Crystal & Symmetry & Method & Result \\
\hline
Ag4Au2Sn3 & C2/m & r2SCAN & shortest Au–Sn distance 2.80 Å; shortest Ag–Sn distance 2.84 Å; shortest Ag–Au distance 2.86 Å \\
Ag7Au5 & C2/m & r2SCAN & shortest Ag–Au distance 2.81 Å; nearest-neighbour spacing d(Au–Au) 2.82 Å; nearest-neighbour spacing d(Ag–Ag) 2.84 Å \\
AgCeF6Rb & P312 & r2SCAN & shortest Ce–F distance 2.17 Å; shortest Ag–F distance 2.46 Å; shortest Rb–F distance 2.83 Å \\
Pt3Si2Y & C2/m & r2SCAN & shortest Pt–Si distance 2.33 Å; shortest Y–Si distance 3.01 Å; shortest Y–Pt distance 3.03 Å \\
BaBiCu & P-6m2 & r2SCAN+rVV10 & shortest Cu–Bi distance 2.69 Å; shortest Ba–Cu distance 3.62 Å \\
BrCl & Cmcm & r2SCAN+rVV10 & shortest Br–Cl distance 2.40 Å \\
Rb3AsSe16 & Fd-3 & r2SCAN+rVV10 & shortest As–Se distance 2.33 Å; nearest-neighbour spacing d(Se–Se) 2.39 Å; shortest Rb–Se distance 3.58 Å \\
KMnO8W2 & C2/m & r2SCAN+U & shortest W–O distance 1.74 Å; shortest Mn–O distance 1.91 Å; shortest K–O distance 2.81 Å \\